Calculated properties

| compound | space group | theory | convex hull distance ΔE_hull [meV/atom] | cohesive energy (E_coh) [eV per atom] | D(E_F) [per eV per atom] | bare electronic specific heat coefficient γ [mJ/(mol K²)] | ρ [g/cm3] |
|---|---|---|---|---|---|---|---|
| MgRh6P4 | P-6m2 | DFT-r2SCAN | 32 | 5.16 | 0.40 | 10.3 | 8.42 |